r²SCAN gives a Zn dopant on a Ga site in Ga2Ru3La5 (I2_13) (1 out of 8) a largest spin moment on one atom of 0.035 μB.
HSE03 predicts that RhCaP (P6_3/mmc) (lattice parameters set to CaAuP values) has a largest spin moment on one atom of 0.010 μB.
PBEsol+U gives Mn2SeTe (Cm) a largest spin moment on one atom of 4.515 μB.
PBEsol predicts that a (100)-oriented surface of Eu2CN2Cl2 (C2/m) (d_slab = 4.7 Å) has a largest spin moment on one atom of 6.702 μB.
PBEsol+SOC predicts that ZnCoPb2O2Se2 (P3m1) (remark: not the ground state) has a largest spin moment on one atom of 2.253 μB and a largest orbital moment on one atom, in size of 0.146 μB.